Calculated properties

crystal	space group	method	result
Bi12VO20	#197	r2SCAN+U	Vzz(Bi) -57.7 ×10²¹ V/m²; quadrupole asymmetry parameter for bismuth 0.28; abs(CQ) for Bi 589 MHz; Bi NQR frequency ν_NQR (highest line) 97.5 MHz; Vzz(V) 0.00 ×10²¹ V/m²
Cu2NiPS4	I-4	DFT-r2SCAN	Vzz(Ni) -13.3 ×10²¹ V/m²; quadrupole asymmetry parameter for nickel 0.15; abs(CQ) for Ni 52.1 MHz; Ni NQR frequency ν_NQR (highest line) 26.1 MHz; Vzz(P) -0.57 ×10²¹ V/m²; quadrupole asymmetry parameter for phosphorus 0.06
SrGdAgTe3	#63	r2SCAN+rVV10	Vzz(Gd) 3.76 ×10²¹ V/m²; quadrupole asymmetry parameter for gadolinium 0.63; abs(CQ) for Gd 116 MHz; Gd NQR frequency ν_NQR (highest line) 61.5 MHz
Cs2HgOH	#11	r2SCAN+rVV10	Vzz(O) 13.8 ×10²¹ V/m²; quadrupole asymmetry parameter for oxygen 0.02; abs(CQ) for O 8.55 MHz; O NQR frequency ν_NQR (highest line) 2.56 MHz; Vzz(H) 4.22 ×10²¹ V/m²; quadrupole asymmetry parameter for hydrogen 0.01